Calculated properties

Calculations on Al2 C2 Nb1 Zr3 in P3m1, #156 with DFT (r2SCAN) yield an unscreened intraband plasma energy of 3.26 eV, a lowest principal unscreened plasma frequency of 2.53 eV, a first (lowest) plasmon energy of 17.30 eV, an αs (opaque sample) of 49 %, a daylight transmittance of a 10 nm film of 29 % and a spectral extent of optical hyperbolicity of 0.00 eV.

Calculations on As1 N1 in C2/m, #12 with hybrid DFT (HSE06) yield a calculated VBM–CBM gap of 2.27 eV.

With r2SCAN+rVV10, we obtain for La1 Na1 Pb2 S4 in I4/mmm, #139 (at 300 K) a percentage ratio of third-order to harmonic forces under classical thermal sampling of 22, a four-phonon percentage of the total scattering rate of heat-carrying phonons of 16 and a tunnelling contribution as a percentage of thermal conductivity of 11.

With r2SCAN+rVV10, we obtain for Mg4 S1 Se2 Te1 in P-4m2, #115 (at 300 K) a frequency at which the normalised accumulated lattice thermal conductivity for 100 nm crystallites reaches 50% of 64 1/cm and a frequency at which the normalised accumulated lattice thermal conductivity for 100 nm crystallites reaches 90% of 129 1/cm.

With r2SCAN50, we obtain for Bi1 Cr1 F6 in R-3, #148 a net magnetic moment μ of 0.38 μB/atom.

Calculations on Cd2 O6 Tl2 U1 in C2/m, #12 with DFT (r2SCAN) yield a formation energy relative to the convex hull of 87 meV atom⁻¹, a cohesive energy of the solid of 4.43 eV atom⁻¹, a density of 8.37 g/cm³ and a SOC-corrected formation energy of -1.807 eV atom⁻¹.

With r2SCAN with HSE06 band edges, we obtain for Be on Zn's site in Zn3BeSe4 in I-42m (site 4d at 0 0.5 0.25, in the growth that favours it most) a formation energy (charge 0, Fermi level at VBM) of 0.09 eV.

Calculations on Mg1 Sc1 Zn1 in P-62m, #189 with DFT (r2SCAN) yield a L* of 83, a CIE 1976 a* coordinate of -1, a color parameter b* of 9 and a CIELAB chroma of 9.

Calculations on MgAl2SnO6 in R3 with TASK yield a harmonic mean of the directional hole effective masses of 1.956 m_e.

Calculations on O5 S1 Zr1 in C2/c, #15 with DFT (r2SCAN) yield an electron m* (∥ a) of 1.0 m_e and a conduction-band effective mass along b of 36 m_e.

Calculations on Ca1 Np1 O8 Se2 in P-1, #2 with hybrid DFT (HSE06) yield a calculated VBM–CBM gap of 3.10 eV.

Calculations on CsPa(AsO4)2 in P-3m1 with r2SCAN with spin–orbit coupling yield a spin splitting ΔEVB of 0.00 meV, a valence-band linear Rashba/Dresselhaus spin-splitting coefficient of 0.00 eV Å, a conduction-electron spin splitting of 0.00 meV and a conduction band spin splitting parameter αc of 0.00 eV Å.